DFT results

Compound & Symmetry & Theory & Maximum first-shell bond length around silicon [Å] \\
\hline
RuCoNiSi6 & Imm2 & DFT-PBE & 2.920 \\